## Se2Te2VW (space group P3m1)
rev-vdW-DF2 results
volume of the unit cell: 273.1 Å³
number of formula units Z: 2
volume per atom: 22.76 Å³